Simulation summary

Ca6Ag2Ga (Fmmm) / r²SCAN / imaginary part of the interband dielectric function at 0.5 eV: 134 / imaginary part of the interband dielectric function at 0.75 eV: 40 / imaginary part of the interband dielectric function at 1 eV: 20 / imaginary part of the interband dielectric function at 1.25 eV: 17 / imaginary part of the interband dielectric function at 1.5 eV: 17 / imaginary part of the interband dielectric function at 2 eV: 5.4
Tl4CaPu3O12 (Im-3m, #229) / r2SCAN+U / energy above hull (E_hull): 150 meV atom⁻¹ / density: 9.28 g/cm3
NaAs (P212121, #19), neutral V_{As}, site 4a at 0.15 0.17 0.13, As-rich / r²SCAN / unrelaxed E_form: 1.56 eV / change in net magnetic moment: 1 μ_B
Pd6Au2Si (Amm2) / r²SCAN / intensity reflection coefficient at 450 nm: 55 % / intensity reflection coefficient at 550 nm: 58 % / intensity reflection coefficient at 633 nm: 62 % / intensity reflection coefficient at 650 nm: 62 %